First-principles data

Formula	Symmetry	Functional	Absorption of a small sphere in water (400 to 700 nm) [μm²/μm³]	Absorption of a small sphere in water (700 to 1350 nm) [μm²/μm³]
HoPd2Si2	I4/mmm	r2SCAN	27	5.8
monoclinic As4Ca2ScZr	P2/m	r2SCAN	19	8.2
trigonal Ga2LaPt2Zn	P-3m1	r2SCAN	21	4.3
cubic AuCa6Sr2	Fm-3m	r2SCAN	69	7.5